Simulation summary

crystal	symmetry	system	functional	atomic volume [A^3/atom]
AlSCl	R3m	uniaxially strained by +1.6% along [11-20]	PET-OMAD-S+D3(BJ) (machine-learned potential)	22
KTl2TaSe4	I-42m	-	PBEsol	30
Ca2HfNb3Ir4	C222	-	PET-OMat-S (machine-learned potential)	21
CsVCl6	F-43m	-	PBEsol	32